[r²SCAN] Zr2Co3Cu (space group P63/mmc): unit-cell volume (12 atoms) = 171.5 Å³
[GGA-PBE] KLaHf2S6 (space group P4/mmm): unit-cell volume (Z = 1) = 245.4 Å³
[CHGNet 0.3.0+D3(BJ) (machine-learned potential)] Mg3Mn3Se4Te2 (space group P3m1) (remark: not the ground state): unit-cell volume (12 atoms) = 324.0 Å³, volume per atom = 27.00 Å³
[r2SCAN+rVV10] PbSrPBr (space group R3m): unit-cell volume (hexagonal axes) = 370.2 Å³, number of atoms in the cell = 12
[PET-MAD-S 1.6 (machine-learned potential)] AlIn2GaTe4 (space group I222): unit-cell volume = 485.4 Å³, number of atoms in the cell = 16
[SOGGA] LiGaS2 (space group Fdd2): unit-cell volume (32 atoms) = 624.1 Å³
[MACE-MPA-0 (machine-learned potential)] CrCoAl (space group I4mm) (remark: doubtful: it relaxed to a cell whose proportions differ from the given one's by over 8%): unit-cell volume = 70.64 Å³, number of atoms in the cell = 6
[r²SCAN] PbGe3C2 (space group P3m1): unit-cell volume = 107.3 Å³, number of formula units Z = 1
[r2SCAN+SOC] Hf2Zr2MoWIr2 (space group P-4m2): unit-cell volume (8 atoms) = 141.8 Å³
[GGA-PBEsol] BaAgP (space group P63/mmc): unit-cell volume (6 atoms) = 150.2 Å³, volume per atom = 25.04 Å³
[MACE-MPA-0+D3(BJ) (machine-learned potential)] Li2TeBr6 (space group P-31m): unit-cell volume = 246.1 Å³, number of formula units Z = 1
[r²SCAN] ScInTe3 (space group R3m): unit-cell volume (hexagonal axes) = 511.4 Å³, number of atoms in the cell = 15, volume per atom = 34.09 Å³
[PET-OMat-S (machine-learned potential)] GaAlAsSb (space group Pmm2): unit-cell volume = 107.3 Å³, number of formula units Z = 1, volume per atom = 26.83 Å³
[r²SCAN] CaGa2Te4 (space group Cccm): unit-cell volume = 894.0 Å³, number of formula units Z = 4
[r²SCAN] Zn2TiMoN4 (space group I4/mmm): unit-cell volume = 156.2 Å³, number of formula units Z = 2, volume per atom = 9.760 Å³
[r2SCAN+rVV10] Al2SnAs2 (space group P3m1): unit-cell volume (80 atoms) = 1903 Å³
[r²SCAN] Mg3InGa4 (space group Pmma): unit-cell volume (Z = 2) = 311.0 Å³, volume per atom = 19.44 Å³
[GGA-PBE] NiRhAl (space group P3m1): unit-cell volume (3 atoms) = 39.38 Å³
[GGA-PBEsol] PdNi3 (space group P63/mmc): unit-cell volume = 92.28 Å³, number of atoms in the cell = 8
[r2SCAN+rVV10] LiGaSn2O6 (space group Pnn2): unit-cell volume (20 atoms) = 219.8 Å³
[GGA-PBE] Ba2Sb (space group I4/mmm): unit-cell volume = 532.5 Å³, number of atoms in the cell = 12
[GGA-PBEsol] Ga5AlAs6 (space group R3): unit-cell volume (hexagonal axes, 36 atoms) = 816.4 Å³
[HSE12s] NaLi3Cu4S4 (space group C2/m) (remark: doubtful: this method may have relaxed the cell to another structure than the given one): unit-cell volume = 364.2 Å³, number of formula units Z = 2
[r²SCAN] LaPt2Zn9 (space group I41/amd): unit-cell volume (48 atoms) = 770.4 Å³
[r²SCAN] Sc2S (space group P-3m1): unit-cell volume (3 atoms) = 62.41 Å³, volume per atom = 20.80 Å³
[DFT-LDA] luzonite-type In3GaAs4 (space group P-43m): unit-cell volume = 207.5 Å³, number of formula units Z = 1, volume per atom = 25.94 Å³
[GGA-PBEsol] Nb2AlSb3 (space group P-4m2): unit-cell volume = 119.9 Å³, number of atoms in the cell = 6
[HSE] Cu2CdSiTe3S (space group Pc): unit-cell volume (Z = 2) = 413.1 Å³
[SevenNet-0 (machine-learned potential)] CaTe3 (space group P4/mmm): unit-cell volume = 130.7 Å³, number of atoms in the cell = 4, volume per atom = 32.68 Å³
[GGA-PBEsol] Pb2HfTiO6 (space group P4/mmm): unit-cell volume (10 atoms) = 130.5 Å³
[r2SCAN+D3(BJ)] Hf3Br2Cl4 (space group P3m1): unit-cell volume (9 atoms) = 199.5 Å³
[GGA-PBEsol] Mn2FeGa (space group F-43m) (remark: doubtful): unit-cell volume = 182.6 Å³, number of formula units Z = 4